rock salt gallium mononitride (Fm3̄m, No. 225); HSE06+D3; calculated energy gap 2.15 eV [lab value: GaN (2H, P63mc): band gap 3.39 eV (300 K)]
Cs2WO4 (Fmm2), (120) surface; r2SCAN+rVV10 (remark: perhaps lowered by a distortion); surface energy 0.27 J/m2
InMoF₆ (R3̄, No. 148); r2SCAN+U; formation energy relative to the convex hull 2 meV/atom; mass density 4.68 g/cc
SrFeBi₂O₆ (R3, No. 146), spins parallel; DFT (r2SCAN); magnetization M 0.40 μB per atom
Ba₂Pd₅As₃ (Ibam, No. 72); DFT (r2SCAN); 5d-projected local density of states at the Fermi level per eV per barium atom 0.46; 4d-projected local density of states at the Fermi level per eV per palladium atom 0.48; 4s-projected local density of states at the Fermi level per eV per arsenic atom 0.036; 4p-projected local density of states at the Fermi level per eV per arsenic atom 0.76
gadolinium molybdate (Pba2, No. 32); DFT (r2SCAN); rms atomic displacement of gadolinium per Cartesian direction at 298 K 0.085 Å; rms atomic displacement of molybdenum per Cartesian direction at 298 K 0.085 Å; rms atomic displacement of oxygen per Cartesian direction at 298 K 0.132 Å
RbKSiSeS₂ (C2/m, No. 12); hybrid DFT (HSE06); calculated smallest valence-to-conduction band separation at the same k-point 3.61 eV; calculated band gap including spin-orbit coupling 3.39 eV
Tl₂SiSe₃ (P1̄, No. 2), electrons in the conduction band; HSE06 with spin–orbit coupling; Seebeck coefficient α for a doping density of 1e+18/cm³ at 300 K -552 μV/K; Seebeck coefficient α for a doping density of 1e+19/cm³ at 300 K -357 μV/K; Seebeck coefficient α for a doping density of 1e+20/cm³ at 300 K -184 μV/K; Seebeck coefficient α for a doping density of 1e+21/cm³ at 300 K -60 μV/K
NbFeAs (F4̄3m, No. 216); DFT (r2SCAN); splitting of the top two valence bands 0.00 eV
Hf₄AlB₂Te (P6̄m2, No. 187); DFT (LDA); calculated energy gap 0.00 eV
BaCa₂Ag₂Sn₂ (R3̄m, No. 166); PBEsol with spin–orbit coupling; plasma frequency along the a axis 1.6 eV; ωp (E ∥ c) 1.6 eV
Cs₃DyEr₂Se₆ (C2/m, No. 12); r2SCAN+rVV10 shifted to the HSE06 gap; RI (long-wavelength limit) 2.28; optical permittivity ε_opt 5.21; n(589 nm) 2.42; double refraction at long wavelengths 0.064; birefringence at 589 nm 0.090; νd 11
(100)-oriented TbOsGa₃ surface (Pm3̄m, No. 221), outermost layer 4 Ga, subsurface TbOs₂ and, on the other side, outermost layer Tb₂OsGa, subsurface 4 Ga; DFT (r2SCAN); avg. surface energy γs 1.58 J/m2; mean tensile surface stress τ (in-plane average) 1.4 N/m
La2O2(O2) (P-1); DFT (r2SCAN); magnetization M 0.00 μB per atom
Ti₅S₄ (I4/m, No. 87); DFT (r2SCAN); width of the energy range where the principal components of Re ε differ in sign 0.00 eV; absorptive part ε2 of the interband dielectric function averaged from 800 to 2500 nm 35
Ag4Au2Ga (P-1); DFT (r2SCAN); heat of formation -0.05 eV/atom
K3NiPd3O8 (C2/m); r2SCAN+U; Néel point 23 K; T_ord (mean field) 36 K; Weiss constant θ 7.8 K; energy span of the magnon dispersion 26 meV; max. magnon speed 2.4 km s⁻¹; lowest magnon velocity 1.2 km s⁻¹
NiSbO₄ (I4₁md, No. 109); hybrid DFT (HSE06); size of the largest magnetic moment inside any nickel atomic sphere 1.19 Bohr magnetons; size of the largest magnetic moment inside any oxygen atomic sphere 0.12 Bohr magnetons
Ga4As3Bi (Amm2), Pm order; DFT (PBEsol); calculated energy gap 0.00 eV
CoPd₅P (P4/mmm, No. 123); DFT (r2SCAN); plasma frequency ωp 4.55 eV; root-mean-square Fermi velocity 6.54 ×10⁵ m/s; interconnect figure of merit ρλ 16.5 ×10⁻¹⁶ Ω m²; ħω_p,min 4.43 eV; highest plasma frequency ωp in any direction 4.60 eV; resistivity–mean free path product along the best axis 16.3 ×10⁻¹⁶ Ω m²
indium sesquiselenide (P3̄m1, No. 164); r2SCAN+rVV10; area-normalized exfoliation energy 15.8 meV Å⁻²; exfoliation energy 43 meV/atom; exfoliation energy relative to a lower-energy bulk stacking 17.8 meV Å⁻²; single-layer ionisation potential 6.54 eV
Tl₃TbY₂Te₆ (C2/m, No. 12); r2SCAN+rVV10; effective mass of electrons 0.60 m_0
InₓGa₁₋ₓN (x = 0.25)–GaN heterointerface grown on ZnO(0001); HSE06 with spin–orbit coupling (remark: this method failed a lab check: barrier for holes); valence band lineup (In₀.₂₅Ga₀.₇₅N measured from GaN) 0.172 eV
C₄H₉NS₃ (P2₁2₁2₁, No. 19); r2SCAN+D3(BJ); harmonic mean of the directional hole effective masses 1.688 m_0
tetragonal PbVO₃; r2SCAN+U and HSE06; optical permittivity ε_opt 5.15; ionic dielectric constant ε_ion 10.6; refraction index 2.27; optical anisotropy Δn 0.028; normal-incidence reflectance below the band gap 0.151; high-frequency polarizability α∞ 9.50 Å³ per formula unit
glassy B₁₄Fe₇₆Zr₁₀; DFT (r2SCAN) (remark: a learned potential made the glass; this method failed its lab check); κph at 300 K 0.82 W/m·K
V₆Cr₅Fe (Immm, No. 71); DFT (r2SCAN); bulk modulus B0 130 GPa
β-KBiS₂ (101̄4) contacted by tetragonal VNi₃ (101); r2SCAN+rVV10 with HSE06 band edges (remark: this method failed a lab check: a barrier's change between two metals on one substrate); barrier height ΦBn -0.758 eV; barrier height ΦBp 2.45 eV
In₃AlP₃Sb (Pmm2, No. 25), +3% biaxial strain in the (100) plane; r2SCAN50; volume per atom 26.7 Å^3/atom
RhAuSn2 (P-3m1); HSE12; calculated energy gap 0.00 eV
Ca₂MnZn₃Ge₄ (P4̄m2, No. 115); DFT (r2SCAN); absolute value of the nuclear quadrupole coupling constant of manganese 19.4 MHz; highest nuclear quadrupole resonance frequency of manganese 5.83 MHz
BaFe4O7 (P63/m); r2SCAN+U; magnetization M 0.00 μB per atom